[r2SCAN, harmonic, at constant volume] Co3P (P4/nmm): lattice specific heat at 298 K in the harmonic approximation (r2SCAN) = 86.0 J/(mol K)
[r2SCAN, harmonic, at constant volume] rhombohedral Al8C7Hf (R-3m): lattice specific heat at 298 K in the harmonic approximation (r2SCAN) = 267 J/(mol K)
[r2SCAN+DMFT at 600 K with a fixed double counting] hexagonal FeTi2Zn3 (P6_3/mmc), double counting: fixed, bands: r2scan, kelvin: 600: magnetic-ion character at the poorer band edge in DMFT, set to 0 if gapless or if a wide band determines the gap = 0.00 %, electronic heat capacity coefficient by DMFT = 35.4 mJ/(mol K²)
[r2SCAN meta-GGA] tetragonal In4La15Mg (P4/mmm): ΔE_hull = 14 meV atom⁻¹, cohesive energy = 3.83 eV atom⁻¹, DOS at the Fermi level = 1.22 per eV per atom, γ_bare = 57.4 mJ/(mol K²), theoretical density = 6.48 g/cm^3
[PBEsol+DMFT] orthorhombic NbPt (Pmma), +0.8% uniaxial strain along [001]: electronic heat capacity coefficient = 4.282 mJ/(mol K²)
[r2SCAN, quasi-harmonic to first order, at constant pressure, with the electrons' part, if any] BaMgF4 (Cmc21): r2SCAN isobaric heat capacity at 300 K = 132.6 J/(mol K)
[PBEsol, quasi-harmonic to first order, at constant pressure, with the electrons' part, if any] tetragonal BaCaF6La2O2 (P4mm): PBEsol specific heat at constant pressure at 300 K = 277 J/(mol K)
[PBEsol+DMFT] monoclinic S2Se2SnTi (Cm): electronic heat capacity coefficient = 3.588 mJ/(mol K²)